Computed values

crystal & space group & method & result \\
\hline
RuCuC5N6O & I4mm, No. 107 & PET-OMat-S (machine-learned potential) & cell volume 602.0 Å³; number of atoms in the cell 28 \\
NiRuAl2 & P4/mmm & r²SCAN & cell volume (Z = 1) 50.00 Å³; volume per atom 12.50 Å³ \\
La2SSe2 & P-6m2, No. 187 & PET-MAD-S 1.6+D3(BJ) (machine-learned potential) & unit cell volume (5 atoms) 171.3 Å³; volume per atom 34.26 Å³ \\
Ba2Sr2MoRuO8 & Amm2, No. 38 & SevenNet-l3i5 (machine-learned potential) & conventional cell volume 430.4 Å³; number of atoms in the cell 28; volume per atom 15.37 Å³ \\
InGaTe2 & C2/m, No. 12 & MACE-MPA-0 (machine-learned potential) & unit cell volume 227.1 Å³; number of atoms in the cell 8 \\
ScIn2AlN4 & P3m1 & PET-MAD-S 1.6 (machine-learned potential) & unit cell volume (8 atoms) 111.8 Å³ \\
UOCl3 & Cmcm, No. 63 & r2SCAN+rVV10 & unit cell volume (20 atoms) 505.0 Å³ \\
Be2SnSiAs4 & I-4 & PET-OMat-S (machine-learned potential) & unit cell volume (16 atoms) 336.2 Å³ \\
InAl3Te6 & P1, No. 1 & r2SCAN+rVV10 & unit cell volume 328.2 Å³; number of atoms in the cell 10 \\
CsRbNiF6 & F-43m, No. 216 & PBE & volume of the conventional unit cell (36 atoms) 714.7 Å³; volume per atom 19.85 Å³ \\
MgPdGa2 & Cmcm, No. 63 & r²SCAN & unit cell volume (Z = 4) 270.9 Å³ \\
RbCuZrSe3 & Cmcm, No. 63 & BLYP & unit cell volume (Z = 4) 671.5 Å³ \\
TaNb3W2Mo6 & Immm, No. 71 & r²SCAN & unit-cell volume 393.3 Å³; number of atoms in the cell 24; volume per atom 16.39 Å³ \\
LaOsBN & P4/nmm, No. 129 & PBE & cell volume V 114.0 Å³; number of formula units Z 2; volume per atom 14.25 Å³ \\
IrIn4 & Fmmm, No. 69 & PBEsol & unit-cell volume (20 atoms) 474.4 Å³ \\
aluminum nitride (AlN) & - & PBEsol & cell volume V (Z = 2) 41.84 Å³; volume per atom 10.46 Å³ \\